r²SCAN gives Rb2In3 (I4/mmm) a unit cell volume (Z = 4) of 762.0 Å³.